Q: What does r2SCAN give for orthorhombic intermetallic Ti2Rh5Ir (space group Amm2, no. 38)?
A: The convex hull distance ΔE_hull is 27 meV/atom, the atomization energy per atom is 6.13 eV per atom, the N(EF) is 0.73 per eV per atom, the bare electronic specific heat coefficient γ is 13.76 mJ/(mol K²), the theoretical density is 11.86 g/cm3 and the formation enthalpy with spin-orbit coupling is -0.663 eV per atom.